Calculated properties

LaPtAu (Imm2); r²SCAN; mean net atomic charge of La from Bader analysis: 1.67 e; mean net atomic charge of Pt from Bader analysis: -0.97 e; mean net atomic charge of Au from Bader analysis: -0.70 e
2H-MoTe2; r2SCAN with spin–orbit coupling (remark: The undoped crystal's own electrons and holes change the coefficient by 10 μV/K or more up to 10¹⁹ per cm³ at 900 K, and the second set's often at heavier doping and lower temperature too. Those values, of which some even have their sign reversed, hang on the gap, and on giving electrons and holes the same relaxation time. r2SCAN usually makes a gap too narrow. HSE06 gives these bands a gap of 1.15 eV); intrinsic S at T = 600 K (DOS scattering model): -239 uV/K; intrinsic S at T = 900 K (DOS scattering model): -136 uV/K
WFe4Pd (F-43m); r2SCAN with spin–orbit coupling; spin-only saturation magnetization μ₀M_s: 1.30 T
ordered Hg0.25Mg0.75S (R3m); HLE16; direction-averaged hole mass mh (harmonic mean): 0.728 m0